Crystal; Space group; Method; Result
Cl6 Cr1 Mg1; R3̄, rhombohedral; PBEsol+U; total magnetic moment per atom 0.25 Bohr magnetons per atom
Ag1 La2 Pt1; P2₁/m, monoclinic; DFT (r2SCAN); "number of electrons in occupied 4d states per Ag atom 9.7; silver 4d band centre (filled states only, Fermi level at zero) -5.44 eV"